DFT results

We ran r²SCAN+U+rVV10 on TlCrSnBr6 (P312) and found that its average Bader charge of Tl is 0.73 e, its average Bader charge of Cr is 1.50 e, its average Bader charge of Sn is 1.21 e and its average Bader charge of Br is -0.57 e.
We ran DFT-r2SCAN on Sr2PdAlO6 (I4/m) and found that its average Bader charge of Sr is 1.63 e, its average Bader charge of Pd is 1.63 e, its average Bader charge of Al is 2.60 e and its average Bader charge of O is -1.25 e.
When BaAuF6 (P-1) is calculated with DFT-r2SCAN, the average Bader charge of Ba is 1.78 e, the average Bader charge of Au is 1.89 e and the average Bader charge of F is -0.61 e.
We ran DFT-r2SCAN on orthorhombic PtSi (Pnma) and found that its average Bader charge of Pt is -1.15 e and its average Bader charge of Si is 1.15 e.
When Mg3Pt2 (Immm) is calculated with DFT-r2SCAN, the average Bader charge of Mg is 1.57 e and the average Bader charge of Pt is -2.36 e.
When Sr15Ca (P4/mmm) is calculated with DFT-r2SCAN, the average Bader charge of Sr is 0.09 e and the average Bader charge of Ca is -1.29 e.
When La3MgSn12 (P4/mmm) is calculated with DFT-r2SCAN, the average Bader charge of La is 1.34 e, the average Bader charge of Mg is 1.52 e and the average Bader charge of Sn is -0.46 e.
We ran DFT-r2SCAN on ScZr4 (I4/m) and found that its average Bader charge of Sc is 1.16 e and its average Bader charge of Zr is -0.28 e.
We ran DFT-r2SCAN on K2TlRh3F12 (R-3m) and found that its average Bader charge of K is 0.93 e, its average Bader charge of Tl is 0.90 e, its average Bader charge of Rh is 1.69 e and its average Bader charge of F is -0.65 e.
We ran DFT-r2SCAN on La2Mg16Pd (R3m) and found that its average Bader charge of La is 1.17 e and its average Bader charge of Pd is -2.78 e.
When TiNbP2 (P-3m1) is calculated with DFT-r2SCAN, the average Bader charge of Ti is 1.49 e, the average Bader charge of Nb is 1.36 e and the average Bader charge of P is -1.43 e.
When Cd4GeS6 (cadmium thiogermanate) (Cc) is calculated with DFT-r2SCAN, the average Bader charge of Cd is 0.97 e, the average Bader charge of Ge is 1.45 e and the average Bader charge of S is -0.89 e.